Computed values

Formula; Space group; Functional; Result
CsPuBr6; R-3m; r2SCAN+U; "nearest neighbours (Pu–Br) 2.69 Å; nearest neighbours (Cs–Br) 3.87 Å"
PrGdCu₂O₂Se₂; P4mm; r2SCAN; mean electron mass 0.33 m_e